Calculated properties

ZnO (F-43m), -1.2% biaxial strain in the (001) plane | PET-OMat-S+D3(BJ) (machine-learned potential) | energy relative to the unstrained cell: 1.030 meV/atom | mean in-plane stress, positive in tension: -1.189 GPa
TiN, ε_[110] = -1.2%, uniaxial | GFN1-xTB (tight binding) | energy relative to the unstrained cell: 0.999 meV/atom | uniaxial stress, positive in tension: -3.311 GPa
alpha-MgH₂ (P4₂/mnm, #136), +1% uniaxial deformation along [110], cell otherwise fixed | AM05 | energy relative to the unstrained cell: 0.333 meV/atom | uniaxial stress, positive in tension: 1.032 GPa
CuAl2-type AgIn₂, +1% isotropic strain within the (001) plane | DFT (r2SCAN) (remark: doubtful) | energy relative to the unstrained cell: 1.785 meV/atom
CaO, biaxially strained by +3.6% in the (001) plane, cell otherwise fixed | rigid-ion Morse (force field) | energy relative to the unstrained cell: 29.27 meV/atom | mean in-plane stress, positive in tension: 8.484 GPa
B₆P (R3̄m, #166), biaxially strained by +2.4% in the (0001) plane, cell otherwise fixed | PET-OMat-S (machine-learned potential) | energy relative to the unstrained cell: 16.36 meV/atom | mean in-plane stress, positive in tension: 11.84 GPa
Cu₂Ni₃Sn₂ (Cm, #8), -1.2% isotropic strain within the (100) plane | PET-OMAD-S (machine-learned potential) | energy relative to the unstrained cell: 0.903 meV/atom | mean in-plane stress, positive in tension: -0.795 GPa
Y₂C (R3̄m, #166), +1.5% isotropic strain within the (0001) plane | PET-OMat-S (machine-learned potential) | energy relative to the unstrained cell: 4.878 meV/atom | mean in-plane stress, positive in tension: 2.260 GPa
ordered Sc₀.₅Al₀.₅N (R3̄m, #166), +2.25% shear, axes [0001] and [112̄0] | PET-OMAD-S+D3(BJ) (machine-learned potential) | energy relative to the unstrained cell: 2.177 meV/atom | shear stress: 3.275 GPa
rock-salt CsCl, ε_[110] = -2%, uniaxial | revPBE+D3 | energy relative to the unstrained cell: 0.949 meV/atom | uniaxial stress, positive in tension: -0.331 GPa
Ta₂NbN₃ (R32, #155), biaxially strained by +3.6% in the (0001) plane, cell otherwise fixed | DFT (r2SCAN) | energy relative to the unstrained cell: 68.32 meV/atom | mean in-plane stress, positive in tension: 26.18 GPa
TaPO₅ (C2/c, #15), -1.2% isotropic strain within the (100) plane | CHGNet 0.3.0 (machine-learned potential) | energy relative to the unstrained cell: 1.964 meV/atom | mean in-plane stress, positive in tension: -1.974 GPa
bcc V, +0.5% isotropic strain within the (001) plane | MEAM (force field) | energy relative to the unstrained cell: 0.495 meV/atom | mean in-plane stress, positive in tension: 1.139 GPa
orthorhombic FeSe₂, ε_[001] = -1%, uniaxial | DFT (LDA) | energy relative to the unstrained cell: 1.225 meV/atom | uniaxial stress, positive in tension: -2.379 GPa
CuAu-ordered GaSb₀.₅As₀.₅, +0.5% isotropic strain within the (001) plane | PET-OMat-S (machine-learned potential) | energy relative to the unstrained cell: 0.362 meV/atom | mean in-plane stress, positive in tension: 0.428 GPa
B11 TiAg, biaxially strained by +3% in the (001) plane, cell otherwise fixed | MACE-MPA-0 (machine-learned potential) | energy relative to the unstrained cell: 21.30 meV/atom | mean in-plane stress, positive in tension: 5.877 GPa
cubic Si₃N₄, +0.5% isotropic strain within the (001) plane | PET-OMat-S (machine-learned potential) | energy relative to the unstrained cell: 0.750 meV/atom | mean in-plane stress, positive in tension: 2.819 GPa
ordered InP₀.₂As₀.₈ (I4̄m2, #119), ε_[110] = +1.5%, uniaxial | DFT (r2SCAN) | energy relative to the unstrained cell: 1.046 meV/atom | uniaxial stress, positive in tension: 0.826 GPa
cubic BAs (F-43m), +2.25% biaxial strain in the (001) plane | PET-OMAD-S (machine-learned potential) | energy relative to the unstrained cell: 10.88 meV/atom | mean in-plane stress, positive in tension: 5.532 GPa
rutile SnO₂ (P4₂/mnm, #136), ε_[001] = -1%, uniaxial | DFT-PBEsol | energy relative to the unstrained cell: 1.204 meV/atom | uniaxial stress, positive in tension: -3.068 GPa
wurtzite ZnS, biaxially strained by +1.5% in the (0001) plane, cell otherwise fixed | Stillinger-Weber (force field) | energy relative to the unstrained cell: 4.316 meV/atom | mean in-plane stress, positive in tension: 2.249 GPa
AlBAs2 (P-4m2), +1% uniaxial strain along [100] | PBE+D3(BJ) | energy relative to the unstrained cell: 0.904 meV/atom | uniaxial stress, positive in tension: 1.606 GPa
CdHgSe2 (P3m1), -0.5% biaxial strain in the (0001) plane | DFT (r2SCAN) | energy relative to the unstrained cell: 0.458 meV/atom | mean in-plane stress, positive in tension: -0.413 GPa
Sr2ZrRuO6 (I4/m), +2% uniaxial strain along [001] | MACE-MPA-0 (machine-learned potential) | energy relative to the unstrained cell: 3.658 meV/atom | uniaxial stress, positive in tension: 4.290 GPa